Computed values

Task: estimate the DD-RSH-CAM result for a Co substitutional on Cu in SrCu₂GeSe₄ (space group Ama2) (remark: further charges may be stable).
Answer: (+2/+1) double donor level above the valence band 0.46 eV and (+2/+1) double donor level below the conduction band 1.77 eV

Q: What does r2SCAN with HSE06 band edges give for Ca on La's site in Ca2LaNbO6 (space group R3)?
A: The (0/-1) acceptor level above the valence band is 1.00 eV and the (0/-1) acceptor level below the conduction band is 4.32 eV.

Task: estimate the r2SCAN with HSE06 band edges result for interstitial Ti in Al4TiO8 (space group C2/m) (remark: further charges may be stable).
Answer: (+4/+3) transition level above the valence band 2.16 eV, (+4/+3) transition level below the conduction band 2.02 eV, (+2/+1) double donor level above the valence band 3.90 eV and (+2/+1) double donor level below the conduction band 0.27 eV

Task: estimate the DD-RSH-CAM result for a Si substitutional on Al in MgAl₂TiO₆ (space group R3) (site 3a at 0 0 0.21) (remark: further charges may be stable).
Answer: (+1/0) donor level above the valence band 5.07 eV

Task: estimate the DD-RSH-CAM result for a Ga interstitial in SrGa₂O₄ (space group P2₁/c).
Answer: (+3/+1) transition level above the valence band 4.53 eV and (+3/+1) transition level below the conduction band 2.09 eV

Task: estimate the r2SCAN meta-GGA result for a N substitutional on O adjacent to a Na substitutional on Zn in zincite (ZnO).
Answer: (+2/-1) transition level above the valence band 0.04 eV

Task: estimate the DD-RSH-CAM result for a S-site vacancy in SrLaAgSe₂S (space group Cmcm) (remark: further charges may be stable).
Answer: (+2/+1) double donor level above the valence band 1.08 eV, (+2/+1) double donor level below the conduction band 1.48 eV, (+1/0) donor level above the valence band 1.20 eV and (+1/0) donor level below the conduction band 1.36 eV

Q: What does r2SCAN with HSE06 band edges give for a Se-site vacancy in chalcopyrite AgGaSe₂ (space group I4̄2d)?
A: The (+2/0) transition level above the valence band is 0.56 eV, the (+2/0) transition level below the conduction band is 0.84 eV, the (0/-1) acceptor level above the valence band is 0.98 eV and the (0/-1) acceptor level below the conduction band is 0.42 eV.

Task: estimate the r2SCAN with HSE06 band edges result for a F interstitial in rhombohedral GaF₃.
Answer: (+1/0) donor level above the valence band 1.79 eV, (+1/0) donor level below the conduction band 5.96 eV, (0/-1) acceptor level above the valence band 3.84 eV and (0/-1) acceptor level below the conduction band 3.91 eV

Q: What does HSE06 hybrid DFT give for a Zr substitutional on Sc in ordered Sc₀.₂₅Al₀.₇₅N (space group Cm) (remark: further charges may be stable)?
A: The (+1/0) donor level above the valence band is 4.35 eV and the (+1/0) donor level below the conduction band is 0.68 eV.

Task: estimate the r2SCAN with HSE06 band edges result for a Cr substitutional on Ag in Ag₂SiO₃ (space group P2₁2₁2₁) (site 4a at 0.1 0.13 0.62) (remark: further charges may be stable).
Answer: (+2/+1) double donor level above the valence band 1.04 eV and (+2/+1) double donor level below the conduction band 0.98 eV

Q: What does r2SCAN+rVV10 with HSE06 band edges give for a F substitutional on O in LiTlHPO₃ (space group C2) (site 4c at 0.14 0.19 0.27)?
A: The (+1/-1) transition level above the valence band is 3.45 eV and the (+1/-1) transition level below the conduction band is 1.69 eV.

Task: estimate the HSE06 hybrid DFT result for an Al substitutional on Mg in MgZrN₂ (space group R3̄m) (remark: further charges may be stable).
Answer: (+1/0) donor level above the valence band 2.04 eV and (+1/0) donor level below the conduction band 0.00 eV

Q: What does r2SCAN with HSE06 band edges give for a La substitutional on Sr in double perovskite Sr₂ZnWO₆ (space group P2₁/c) (remark: further charges may be stable; The perfect crystal gains by a distortion that a defect or a carrier set off in another calculation, so it is probably unstable at 0 K, and these numbers are for the undistorted form)?
A: The (+1/0) donor level above the valence band is 3.72 eV and the (+1/0) donor level below the conduction band is 0.86 eV.

Q: What does r2SCAN with HSE06 band edges give for an O interstitial in trirutile Bi₂MgO₆?
A: The (+2/+1) double donor level above the valence band is 0.81 eV, the (+2/+1) double donor level below the conduction band is 0.23 eV, the (+1/0) donor level above the valence band is 1.03 eV and the (+1/0) donor level below the conduction band is 0.00 eV.

Task: estimate the HSE06 hybrid DFT result for a Te-site vacancy in Bi₃SbTe₆ (space group P2₁/m) (site 2e at 0.75 0.25 0.22) (remark: further charges may be stable).
Answer: (+2/0) transition level above the valence band 0.72 eV and (+2/0) transition level below the conduction band 0.23 eV

Q: What does HSE06 hybrid DFT give for Bi on a lattice site in c-Si (remark: further charges may be stable)?
A: The (+1/0) donor level above the valence band is 1.12 eV and the (+1/0) donor level below the conduction band is 0.03 eV.
In the lab, Si (diamond, Fd-3m) shows a defect level below the conduction band of 0.069 eV (for Bi, 300 K, donor).

Q: What does r2SCAN with HSE06 band edges give for a Cu interstitial defect in alpha-P₃N₅ (space group C2/c)?
A: The (+2/+1) double donor level above the valence band is 0.23 eV, the (+2/+1) double donor level below the conduction band is 4.83 eV, the (+1/-1) transition level above the valence band is 2.87 eV and the (+1/-1) transition level below the conduction band is 2.18 eV.

Task: estimate the HSE06 hybrid DFT result for a Sc substitutional on Hf adjacent to an O-site vacancy in ferroelectric orthorhombic HfO₂.
Answer: (-1/-3) transition level above the valence band 5.56 eV and (-1/-3) transition level below the conduction band 0.53 eV

Q: What does HSE06 hybrid DFT give for an Al-site vacancy in AlSnSbO₆ (space group P3̄1c) (remark: further charges may be stable)?
A: The (+2/+1) double donor level above the valence band is 0.90 eV, the (+2/+1) double donor level below the conduction band is 2.66 eV, the (+1/-1) transition level above the valence band is 1.19 eV, the (+1/-1) transition level below the conduction band is 2.37 eV, the (-1/-2) double acceptor level above the valence band is 2.06 eV and the (-1/-2) double acceptor level below the conduction band is 1.50 eV.

Q: What does r2SCAN with HSE06 band edges give for a B substitutional on O in cubic Y₂O₃ (space group Ia3̄) (remark: further charges may be stable)?
A: The (+3/+2) triple donor level above the valence band is 3.46 eV, the (+3/+2) triple donor level below the conduction band is 2.20 eV, the (+2/0) transition level above the valence band is 4.13 eV, the (+2/0) transition level below the conduction band is 1.52 eV, the (0/-1) acceptor level above the valence band is 4.43 eV and the (0/-1) acceptor level below the conduction band is 1.23 eV.

Task: estimate the r2SCAN+rVV10 with HSE06 band edges result for a Se interstitial in ordered CdSe₀.₅S₀.₅ (space group P3m1).
Answer: (+2/+1) double donor level above the valence band 0.13 eV, (+2/+1) double donor level below the conduction band 1.60 eV, (+1/0) donor level above the valence band 0.47 eV and (+1/0) donor level below the conduction band 1.27 eV

Task: estimate the HSE06 hybrid DFT result for a Ba substitutional on Rb in RbBiCr₄O₁₄ (space group P2₁/c) (remark: further charges may be stable).
Answer: (+1/0) donor level above the valence band 2.50 eV and (+1/0) donor level below the conduction band 0.92 eV

Q: What does HSE06 hybrid DFT give for an O-site vacancy in spinel ZnGa₂O₄ (space group Fd3̄m) (remark: further charges may be stable)?
A: The (+2/0) transition level above the valence band is 3.09 eV and the (+2/0) transition level below the conduction band is 1.31 eV.